Computed values

DFT-r2SCAN predicts that CsK3NaH5 (Cm) has a mean bond length at the K site for 6-fold coordination of 2.832 Å and a mean bond length at the Na site for 6-fold coordination of 2.726 Å.